[r²SCAN+U+rVV10] trigonal Cr3SBr4Cl3 [#156]: d_NN(Cr–S) = 2.36 Å, d_NN(Cr–Cl) = 2.39 Å, d_NN(Cr–Br) = 2.50 Å
[DFT-r2SCAN] LaRhS3 [Pnma]: d_NN(Rh–S) = 2.35 Å, d_NN(La–S) = 2.97 Å
[DFT-r2SCAN] tetragonal Ir4Ni2Hf2B [#139]: d_NN(Ni–B) = 2.00 Å, d_NN(Ir–B) = 2.06 Å, d_NN(Hf–Ir) = 2.78 Å
[DFT-r2SCAN] tetragonal Al2Cu2PdCoHf2 [#115]: d_NN(Hf–Co) = 2.65 Å, d_NN(Hf–Cu) = 2.65 Å, d_NN(Co–Al) = 2.66 Å, d_NN(Cu–Al) = 2.66 Å, d_NN(Pd–Al) = 2.71 Å
[r²SCAN+rVV10] KTcH2F8 [P-1]: d_NN(H–F) = 0.96 Å, d_NN(Tc–F) = 1.84 Å, d_NN(K–F) = 2.67 Å
[DFT-r2SCAN] Ti2C [R-3m]: d_NN(Ti–C) = 2.11 Å
[DFT-r2SCAN] tetragonal Rh5Mn2GeB2 [#127]: d_NN(Rh–B) = 2.15 Å, d_NN(Rh–Ge) = 2.54 Å, d_NN(Mn–B) = 2.62 Å
[DFT-r2SCAN] orthorhombic AuPtPdY [#47]: d_NN(Pt–Au) = 2.90 Å, d_NN(Y–Pd) = 2.90 Å
[DFT-r2SCAN] CaYGa2 [Fm-3m]: d_NN(Ca–Ga) = 3.12 Å, d_NN(Y–Ga) = 3.12 Å
[DFT-r2SCAN] TbNiIn2 [Cmcm]: d_NN(Ni–In) = 2.65 Å, d_NN(Tb–Ni) = 2.93 Å
[DFT-r2SCAN] orthorhombic Ga3La2Ge [#69]: minimum Ga–Ga interatomic distance = 2.44 Å, d_NN(Ga–Ge) = 2.47 Å, d_NN(La–Ge) = 3.31 Å
[r²SCAN+rVV10] monoclinic InTlK2Cl4 [#10]: d_NN(K–Cl) = 3.10 Å, d_NN(In–Cl) = 3.19 Å, d_NN(Tl–Cl) = 3.20 Å
[DFT-r2SCAN] tetragonal Na3PO4: d_NN(P–O) = 1.54 Å, d_NN(Na–O) = 2.21 Å
[DFT-r2SCAN] tetragonal TiHoSi [#129]: d_NN(Ti–Si) = 2.70 Å, d_NN(Ho–Si) = 2.95 Å
[r²SCAN+rVV10] monoclinic Zn2Sr3As4 [#12]: minimum As–As interatomic distance = 2.47 Å, d_NN(Zn–As) = 2.56 Å, d_NN(Sr–As) = 3.07 Å
[r²SCAN+rVV10] monoclinic TlPd2Ba6Br3 [#12]: d_NN(Ba–Pd) = 3.16 Å, d_NN(Ba–Tl) = 3.35 Å, d_NN(Ba–Br) = 3.37 Å
[r²SCAN+U] monoclinic FeCo7Ca12O24 [#3]: d_NN(Co–O) = 1.90 Å, d_NN(Fe–O) = 2.05 Å, d_NN(Ca–O) = 2.32 Å
[DFT-r2SCAN] tetragonal HoSF [#129]: d_NN(Ho–F) = 2.42 Å, d_NN(Ho–S) = 2.79 Å
[DFT-r2SCAN] orthorhombic Zn5CuSc2 [#63]: d_NN(Cu–Zn) = 2.36 Å, minimum Zn–Zn interatomic distance = 2.45 Å, d_NN(Sc–Zn) = 2.86 Å
[r²SCAN+rVV10] CsZn2SbBr8 [R-3]: d_NN(Zn–Br) = 2.32 Å, d_NN(Sb–Br) = 2.81 Å, d_NN(Cs–Br) = 3.87 Å
[DFT-r2SCAN] orthorhombic Zn4Mg4Ca3 [#71]: minimum Zn–Zn interatomic distance = 2.66 Å, d_NN(Mg–Zn) = 2.78 Å, d_NN(Ca–Zn) = 3.16 Å
[DFT-r2SCAN] monoclinic Y5As2O10Cl [#12]: d_NN(As–O) = 1.76 Å, d_NN(Y–O) = 2.20 Å, d_NN(As–Cl) = 3.06 Å
[DFT-r2SCAN] monoclinic K3RbSb2O5 [#8]: d_NN(Sb–O) = 1.91 Å, d_NN(K–O) = 2.60 Å, d_NN(Rb–O) = 2.91 Å
[r²SCAN+rVV10] monoclinic C13H18BrNO [#4]: d_NN(H–O) = 0.99 Å, d_NN(C–H) = 1.08 Å, minimum C–C interatomic distance = 1.38 Å, d_NN(C–N) = 1.47 Å, d_NN(C–Br) = 1.90 Å